DFT results

cubic carbon (Fd-3m), C self-interstitial, defect formation energy minimized over growth conditions
functional: r2SCAN with HSE06 band edges
defect formation energy ΔH_D,q (q = +2, E_F = E_V): 10.47 eV
defect formation energy ΔH_D,q (q = +1, E_F = E_V): 10.29 eV
defect formation energy ΔH_D,q (q = 0, E_F = E_V): 12.19 eV
defect formation energy ΔH_D,q (q = -1, E_F = E_V): 15.65 eV
defect formation energy ΔH_D,q (q = -2, E_F = E_V): 20.89 eV